| Compound | Symmetry | Method | Remark | Result |
|---|---|---|---|---|
| MgBeSn₂P₄ | No. 82 | r2SCANh | - | magnetic moment per formula unit 0.00 μB |
| hexagonal antiperovskite Ba3SbN | P63/mmc | r2SCAN+rVV10 | - | net moment per formula unit 0.00 μB |
| MnZn3 | Pm-3m | BLYP | not the ground state | total spin moment 2.62 μB per formula unit |
| CuMgInTe₃ | No. 8 | r²SCAN | - | net magnetic moment 0.00 μB/formula unit |
| Ag₄CdGe₂S₇ | No. 9 | r2SCAN+rVV10 | - | net moment per formula unit 0.00 μB |
| AgCd₂AlS₄ | No. 187 | r²SCAN | - | total magnetic moment per formula unit 0.00 μB |
| L12 PdNi₃ | No. 221 | GGA-PBEsol | - | magnetic moment 2.42 μB/formula unit |
| MnTe₂ | No. 166 | r2SCAN+rVV10 | - | magnetic moment per formula unit 3.15 μB |
| CrTaC₂ | No. 123 | HISS | another spin order may be lower | magnetic moment 2.68 μB per formula unit |
| Cu₃VS₃ | No. 148 | r2SCAN+rVV10 | - | magnetic moment per formula unit 2.00 μB |
| MgF2 | P-31m | HSEsol | - | net moment 0.00 μB/formula unit |
| W₂V₂SSe₇ | No. 156 | HSE06+D3(BJ) | another spin order may be lower | net magnetic moment per formula unit 2.03 μB |
| HfMn | No. 187 | r2SCAN+rVV10 | - | magnetic moment 0.00 μB/formula unit |
| Ba₃Gd₂O₅Br₂ | No. 139 | r²SCAN | - | net magnetic moment 0.00 μB/formula unit |
| NbIn32Sn16Te15 | P-4 | r2SCAN+rVV10 | - | total magnetic moment 0.00 μB/formula unit |
| MnCo₂O₆ | No. 12 | PBE+D3(BJ) | other calculations of this phase find no net moment | magnetic moment per formula unit 4.10 μB |
| K₂VSbSe₂S₃ | No. 40 | r2SCAN+rVV10 | - | magnetic moment 0.00 μB/formula unit |
| ZrTaV2Se6 | C2/m | r2SCAN+rVV10 | - | magnetic moment 0.00 μB per formula unit |
| GdNi₅ | No. 191 | r²SCAN | - | magnetic moment 5.19 μB per formula unit |
| RbNb₄O₁₀ | No. 12 | r²SCAN | the magnetic order is undecided | net magnetic moment 0.94 μB per formula unit |
| TiCrMnC | No. 123 | GGA-PBEsol | - | net magnetic moment per formula unit 0.98 μB |
| L10 NiFe | No. 123 | GGA-PBE | - | net magnetic moment 3.33 μB per formula unit |
| LiRhAl2 | Fm-3m | GGA-PBE | - | magnetic moment 0.00 μB per formula unit |
| fredrikssonite (Mg₂MnO₂(BO₃)) | - | r2SCAN+U | - | net magnetic moment 0.00 μB per formula unit |
| Sm₂TiAlO₆ | No. 148 | GGA-PBE | another spin order may be lower | net moment per formula unit 11.0 μB |
| YNiSi | No. 187 | GGA-PBEsol | - | total magnetic moment per formula unit 0.00 μB |
| PbFeO₃ | No. 107 | r²SCAN | - | magnetic moment per formula unit 0.00 μB |
| DyFeO3 | Pnma | HSE | in its own antiferromagnetic order; 4f moments left out | total magnetic moment 0.00 μB/formula unit |
| Na2SnS3 | C2/m | r²SCAN | - | total spin moment per formula unit 0.00 μB |
| K₂LiScF₆ | No. 164 | HSE | - | net magnetic moment 0.00 μB/formula unit |
| LuMgZn₃ | No. 119 | GGA-PBE | - | total magnetic moment per formula unit 0.00 μB |
| HfZrSeS₅ | No. 6 | optB86b-vdW | - | magnetic moment 0.00 μB/formula unit |